Simulation summary

Crystal; Space group; Theory; Result
hexagonal Ce1 H2 Ho1 I4; P6̄m2; r2SCAN+rVV10 shifted to the HSE06 gap; "refractive index at long wavelengths 2.10; electronic permittivity 4.39; refractive index at 589 nm 2.15; birefringence at long wavelengths 0.030; birefringence at 589 nm 0.042; Abbe number 29"
Na6InBr8; Fm-3m; r2SCAN+rVV10 shifted to the HSE06 gap; "refractive index at long wavelengths 2.05; electronic permittivity 4.20; refractive index at 589 nm 1.78; onset of direct absorption at 1 per μm 1.00 eV; calculated onset above band gap 0.37 eV; onset of direct absorption at 10 per μm 1.00 eV"